First-principles data

Crystal	Symmetry	Method	Result
ZrYSb<sub>2</sub>	R-3m	HSE	unit cell volume (hexagonal axes, 12 atoms) 320.9 Å³
Co4Pd	R-3m	GGA-PBEsol	unit cell volume (hexagonal axes) 171.5 Å³; number of atoms in the cell 15; volume per atom 11.43 Å³
AgMgBO3	P63/mmc	GGA-PBEsol	unit cell volume 125.5 Å³; number of atoms in the cell 12
GaNaTe2	I4/mcm	HSE	unit cell volume 464.5 Å³; number of formula units Z 4
Al<sub>2</sub>ZnAuLa	I-4m2	r²SCAN	unit cell volume 205.7 Å³; number of atoms in the cell 10
HfGdN<sub>2</sub>	R-3m	r²SCAN	unit cell volume (hexagonal axes) 158.0 Å³; number of atoms in the cell 12; volume per atom 13.17 Å³
Fe<sub>2</sub>Ca<sub>2</sub>P<sub>2</sub>N	C2/m	r²SCAN	unit cell volume 230.3 Å³; number of atoms in the cell 14; volume per atom 16.45 Å³
Sc<sub>2</sub>Ba<sub>3</sub>Ge<sub>4</sub>O<sub>14</sub>	C2	r²SCAN	unit cell volume 684.0 Å³; number of formula units Z 2
Te<sub>2</sub>MoO<sub>9</sub>	P4/mmm	GGA-PBE	unit cell volume 166.4 Å³; number of formula units Z 1; volume per atom 13.86 Å³
Zn3InGaO6	R3m	GGA-PBE	unit cell volume (hexagonal axes, 33 atoms) 418.7 Å³
FeLiF<sub>4</sub>	P2/c	r²SCAN	unit cell volume (Z = 2) 141.8 Å³
Zr2Sb	I4/mmm	r²SCAN	unit cell volume 272.3 Å³; number of atoms in the cell 12
B2 NiHf	Pm-3m	r²SCAN	unit cell volume (Z = 1) 31.58 Å³
FeBa<sub>2</sub>O<sub>4</sub>	I4/mmm	r2SCAN+U	unit cell volume 210.7 Å³; number of atoms in the cell 14
A15-type V<sub>3</sub>Ge	-	vdW-DF-cx	unit cell volume 104.5 Å³; number of formula units Z 2
HgAg<sub>2</sub>O<sub>2</sub>	P4<sub>3</sub>2<sub>1</sub>2	r2SCAN+rVV10	unit cell volume 313.2 Å³; number of atoms in the cell 20
WK<sub>2</sub>Cl<sub>4</sub>I<sub>2</sub>	I4/mmm	vdW-DF3-opt2	unit cell volume 535.7 Å³; number of atoms in the cell 18
PtRhScMg	F-43m	LAK	unit cell volume (Z = 4) 265.2 Å³
GaAl<sub>3</sub>PAsSb<sub>2</sub>	Amm2	GGA-PBEsol	unit cell volume 401.4 Å³; number of formula units Z 2
SnMnTl<sub>2</sub>Se<sub>4</sub>	I-42m	r2SCAN+rVV10	unit cell volume 435.7 Å³; number of atoms in the cell 16; volume per atom 27.23 Å³
Cr<sub>2</sub>CoSeS<sub>3</sub>	Imm2	r²SCAN	unit cell volume (Z = 4) 506.2 Å³; volume per atom 18.08 Å³
Al<sub>3</sub>GaSb<sub>4</sub>	P-4m2	LDA	unit cell volume 225.7 Å³; number of formula units Z 1
Ta2W2S7Se	P3m1	rVV10	unit cell volume (12 atoms) 236.1 Å³
Al<sub>4</sub>Au<sub>3</sub>AgO<sub>8</sub>	Imm2	r²SCAN	unit cell volume 355.1 Å³; number of formula units Z 2; volume per atom 11.10 Å³